Formula & Space group & System & Theory & Result \\
\hline
SrSI & C2/m & Se on I's site & the study of a defect (r2SCAN+rVV10, against HSE06's band edges) & mid-gap defect formation energy in the most favourable chemical-potential limit 0.64 eV \\
MgZn3Se4 & P-43m & Ag on Mg's site & the study of a defect (r2SCAN, against HSE06's band edges, with one trapped carrier's self-interaction removed) & mid-gap defect formation energy in the most favourable chemical-potential limit 0.32 eV \\
ordered Hf0.5Ti0.5O2 & P-1 & magnesium interstitial defect & the study of a defect (r2SCAN, against HSE06's band edges, with one trapped carrier's self-interaction removed) & mid-gap defect formation energy in the most favourable chemical-potential limit -0.18 eV; ΔE_f of the interstitial (E_F at mid-gap, μ of the pure element) -2.46 eV \\
MgBeSi2P4 & I-4 & Rh on Si's site & the study of a defect (r2SCAN, against HSE06's band edges) & mid-gap defect formation energy in the most favourable chemical-potential limit 2.52 eV; formation energy of the defect on its preferred site (Fermi level at midgap, most favourable chemical potentials) 2.52 eV \\
ordered InSb0.5As0.5 & P-4m2 & sodium interstitial defect & the study of a defect (r2SCAN+rVV10, against HSE06's band edges) & mid-gap defect formation energy in the most favourable chemical-potential limit -0.05 eV; ΔE_f of the interstitial (E_F at mid-gap, μ of the pure element) -0.80 eV \\
luzonite-type In0.75Ga0.25As & P-43m & vanadium dopant on an indium site & the study of a defect (r2SCAN+rVV10, against HSE06's band edges) & mid-gap defect formation energy in the most favourable chemical-potential limit 1.34 eV \\
Mg2AsN3 & Cmc2_1 & lithium interstitial defect & the study of a defect (r2SCAN, against HSE06's band edges, with one trapped carrier's self-interaction removed) & mid-gap defect formation energy in the most favourable chemical-potential limit 1.55 eV; ΔE_f of the interstitial (E_F at mid-gap, μ of the pure element) 0.25 eV \\
AlBe6Cd8LiTe16 & P-4 & antimony dopant on a tellurium site & the study of a defect (r2SCAN+rVV10, against HSE06's band edges, with one trapped carrier's self-interaction removed) & mid-gap defect formation energy in the most favourable chemical-potential limit 0.62 eV \\
AlInO3 & Pnma & hydrogen interstitial defect & the study of a defect (r2SCAN, against HSE06's band edges) & mid-gap defect formation energy in the most favourable chemical-potential limit -0.25 eV \\
CaZnSi3O8 & P-1 & interstitial Al & the study of a defect (r2SCAN, against HSE06's band edges) & mid-gap defect formation energy in the most favourable chemical-potential limit 4.05 eV; ΔE_f of the interstitial (E_F at mid-gap, μ of the pure element) 0.58 eV \\
ordered Mg0.2Zn0.8Te & P3m1 & bismuth dopant on a tellurium site & the study of a defect (r2SCAN+rVV10, against HSE06's band edges, with one trapped carrier's self-interaction removed) & mid-gap defect formation energy in the most favourable chemical-potential limit 0.66 eV \\
CuGaOS & P21/c & interstitial Li & the study of a defect (r2SCAN, against HSE06's band edges) & mid-gap defect formation energy in the most favourable chemical-potential limit 1.65 eV; ΔE_f of the interstitial (E_F at mid-gap, μ of the pure element) -1.14 eV \\
YTlTe2 & R-3m & hydrogen interstitial defect & the study of a defect (r2SCAN+rVV10, against HSE06's band edges) & mid-gap defect formation energy in the most favourable chemical-potential limit 1.10 eV \\
In2CaS4 & Fddd & cadmium dopant on an indium site & the study of a defect (r2SCAN+rVV10, against HSE06's band edges, with one trapped carrier's self-interaction removed) & mid-gap defect formation energy in the most favourable chemical-potential limit 0.72 eV \\
Zr3Pt3Sb4 & I-43d & interstitial H & the study of a defect (r2SCAN+rVV10, against HSE06's band edges) & mid-gap defect formation energy in the most favourable chemical-potential limit 1.45 eV \\
ordered InAs0.25P0.75 & Amm2 & zinc dopant on an indium site & the study of a defect (r2SCAN, against HSE06's band edges) & mid-gap defect formation energy in the most favourable chemical-potential limit 0.37 eV \\
Rb2US4 & I4/mmm & interstitial H & the study of a defect (r2SCAN+rVV10, against HSE06's band edges) & mid-gap defect formation energy in the most favourable chemical-potential limit 0.28 eV \\
HgAg2GeSe2S2 & C2 & arsenic dopant on a selenium site & the study of a defect (r2SCAN+rVV10, against HSE06's band edges) & mid-gap defect formation energy in the most favourable chemical-potential limit 0.74 eV \\